Computed values

SrMg5P4(10-10) slab in P-3m1, outermost layer half a plane of SrMg, subsurface Mg2P2 by r²SCAN -> outward displacement of the outermost Sr atoms relative to the slab centre -0.07 Å, outward displacement of the outermost Mg atoms relative to the slab centre -0.83 Å
β-Ga2O3 in C2/m, Ga vacancy by PBE0 (remark: v_Ga can rearrange into a lower defect) -> metastable acceptor level (0/-1) above Ev 1.76 eV
Li2CuTaSe4 in P-42m by HSE06 -> calculated energy band gap 2.8 eV
CrPt4AuP in P4/mmm by PBEsol -> B0 225 GPa
PtGeO4 in C2/m by r2SCAN+rVV10 -> ratio of bulk to shear moduli (K/G) 1.50, longitudinal wave speed cL 4.50 km s⁻¹, transverse speed of sound 2.67 km s⁻¹, average sound velocity 2.96 km s⁻¹, Debye temperature 394 K, theoretical minimum κL 1.1 W m-1 K-1
SrMg3Al8 in P3m1 by r²SCAN -> ε″ (interband, 3 eV) 11, ε″ (interband, 5 eV) 2.4
YPuBr6 in C2 by r2SCAN+rVV10 -> EFG Vzz (Y) 0.85 ×10²¹ V/m², (Vxx − Vyy)/Vzz at the Y site 0.23
NiAl(110)–β-YF3-structured YF3(001) interface by r2SCAN+rVV10 with HSE06 band edges -> electron injection barrier 3.89 eV
SrEuCl4 in P4/mmm by r2SCAN+rVV10 -> Eu 5d PDOS per atom integrated over occupied states 0.8, europium 5d band centre (filled states only, valence band top at zero) -5.85 eV, Eu 4f PDOS per atom integrated over occupied states 7.0, europium 4f band centre (filled states only, valence band top at zero) -0.11 eV, Cl 3p PDOS per atom integrated over occupied states 5.6, chlorine 3p band centre (filled states only, valence band top at zero) -5.42 eV
Cs4MgCdSi2 in C2/m by PET-MAD-S 1.6+D3(BJ) (machine-learned potential) -> lowest q = 0 optical phonon frequency ν_opt (minus sign if imaginary) 45.03 1/cm
LaSiP3(102) slab in P21/c, outermost layer 0.5 P (out of SiP), subsurface La, P, SiP0.5 (out of SiP) and P by r²SCAN -> position of filled surface states above the valence band edge 0.28 eV, direction-averaged surface stress (tensile positive) 1.2 N/m
BaFe2AmO5 in P4/mmm by r2SCAN+U -> calculated band gap including spin-orbit coupling 0.00 eV
AuSnSe4 in C2/m by r2SCAN+rVV10 -> exfoliation energy per unit area 28.9 meV Å⁻², E_exf 125 meV/atom, exfoliation energy without layer relaxation 40.1 meV Å⁻², monolayer density of states at the Fermi level 0.62 per eV per atom, work function of the layer 5.44 eV
marcasite-type RuP2 in Pnnm, (010) surface, ending in P over Ru by r²SCAN -> E_surf 1.7 J m-2
Sc2V2SnGe in I4mm by r²SCAN -> heat of formation -0.6 eV per atom
Nd3FeO6 in Cmc21, at 600 K by r2SCAN+U -> κL,a 2.2 W m-1 K-1, κL along b 2.0 W m-1 K-1, LTC along the c-axis 2.9 W m-1 K-1
CrFeCoRu in Pmm2, 2 + 2 superlattice by r²SCAN (remark: doubtful) -> heat of formation 0.1 eV per atom
MoCo2, (001) film, about 8 Å thick ({0001} on the underlying hexagonal axes), with Ru for the outermost Co by PBEsol -> work function Φ 5.2 eV
Pd(111)–rutile-structured SnO2(110) interface by r2SCAN+rVV10 -> interlayer distance at the interface 1.72 Å
RbSrPO4 in Pnma by r²SCAN -> EFG Vzz (Rb) 2.76 ×10²¹ V/m², (Vxx − Vyy)/Vzz at the Rb site 0.17, magnitude of the Rb quadrupole coupling constant 8.91 MHz, highest nuclear quadrupole resonance frequency of rubidium 4.47 MHz, EFG Vzz (Sr) -5.20 ×10²¹ V/m², (Vxx − Vyy)/Vzz at the Sr site 0.73
LiYbAs in Pnma by r²SCAN -> plasma energy 0.61 eV, root-mean-square Fermi velocity 1.51 ×10⁵ m/s, ρ0 × λ 268 ×10⁻¹⁶ Ω m², minimum plasma frequency 0.42 eV, highest plasma frequency ωp in any direction 0.84 eV, ρλ product along the best axis 167 ×10⁻¹⁶ Ω m²
KZnAs(11-24) slab in P63/mmc by r²SCAN -> E_surf 0.5 J m-2
InAlSb2 in R3m, +2% biaxial strain in the (0001) plane by r²SCAN (remark: without LO-TO splitting) -> highest-frequency Γ mode without LO–TO splitting 307 1/cm
CdAl2TeO6 in C2/c by r²SCAN -> EFG Vzz (Cd) 7.33 ×10²¹ V/m², (Vxx − Vyy)/Vzz at the Cd site 0.29, EFG Vzz (Al) -2.33 ×10²¹ V/m², (Vxx − Vyy)/Vzz at the Al site 0.93, magnitude of the Al quadrupole coupling constant 8.26 MHz, highest nuclear quadrupole resonance frequency of aluminum 2.21 MHz
Fe5Co3 in I4/mmm, (100) surface, 7.9 Å film by HISS (remark: doubtful: it includes the strain energy of another functional's geometry) -> E_surf 2.2 J m-2
Mg2SnN in P63/mmc by r²SCAN -> ε″ (interband, 3 eV) 6.1, ε″ (interband, 5 eV) 5.2
Sc3GeSe2 in Immm by HSE06 -> Debye temperature from elastic wave velocities 411.7 K
CaRhPdP2 in I-4m2 by r²SCAN -> EFG Vzz (Ca) -0.60 ×10²¹ V/m², (Vxx − Vyy)/Vzz at the Ca site 0.00, magnitude of the Ca quadrupole coupling constant 0.588 MHz, highest nuclear quadrupole resonance frequency of calcium 0.126 MHz, EFG Vzz (Rh) -2.49 ×10²¹ V/m², (Vxx − Vyy)/Vzz at the Rh site 0.00
NdRuO3 perovskite by r²SCAN (remark: 4f moments left out) -> site magnetic moment (max.) 0.57 μB, magnetization 0.00 T, energy by which FM order is favored over the best competing order -8 meV per magnetic atom
rutile (TiO2), interstitial aluminum (Al_i) by HSE06 -> triple donor level (+3/+2) above Ev 3.14 eV, triple donor level (+3/+2) below Ec 0.26 eV
B20 RuSi by r2SCANh -> V/N 13 Å3/atom
Cs2U2PuTe6 in C2/m by r2SCAN+rVV10 -> valence band effective density of states Nv at room temperature 4.3e+20 per cm³, splitting between the top valence band and the next same-spin band 0.11 eV, absolute VBM↑–VBM↓ separation 0.97 eV